First-principles data

When Ti₂NiIr (Fmmm) is calculated with DFT (r2SCAN), the mean imaginary part of the interband dielectric function from 800 to 2500 nm is 32.
When Ba2PdZn6Ga (R-3m) is calculated with DFT (r2SCAN), the mean imaginary part of the interband dielectric function from 800 to 2500 nm is 41.